First-principles data

HISS predicts that a Bi atom occupying a Hf lattice site in rock-salt hafnium carbide in Fm-3m, #225 (1 out of 16) has a mean density of states in a window of roughly ±0.4 eV centred on E_F of 0.131 states/eV per atom. r²SCAN gives monoclinic InHfTi2N4 in P2/m, #10 a mean density of states in a window of roughly ±0.2 eV centred on E_F of 0.469 states/eV per atom. PBEsol predicts that tetragonal Cu7Al in I4/mmm, #139 has a formation energy of -0.10 eV atom⁻¹. r²SCAN predicts that ZrPd2 in I4/mmm has a V/N of 17.2 Å^3/atom. r2SCAN+rVV10 gives R-3m PtCoO2(0001) on I23 Bi12SiO20(100) (remark: this method failed a lab check: work of separation) an interfacial work of separation of 2.64 J/m². G0W0+BSE gives cubic perovskite potassium manganese chloride ((111)-plane biaxial strain: -1%) a binding energy of the first direct exciton of 1.172 eV, a first bright exciton energy E_X of 5.624 eV and a RI at 589 nm (incl. excitons) of 1.715. PET-OMAD-S (machine-learned potential) gives orthorhombic InGa3Al2N6 in Pmm2, #25 a V/N of 11.7 Å^3/atom. PBEsol gives cubic Mn2CoIn in F-43m, #216 ((111)-plane biaxial strain: -0.5%) (remark: not the ground state) a mean density of states in a window of roughly ±0.2 eV centred on E_F of 0.952 states/eV per atom, an average electron speed at the Fermi level of 2.507 10⁵ m/s, a spin polarization P close to the Fermi level of -43.12 %, a largest local magnetic moment (spin contribution) of 3.338 Bohr magnetons, a strain energy of 0.674 meV/atom and a mean in-plane stress σ_∥ (positive = tensile) of -1.235 GPa.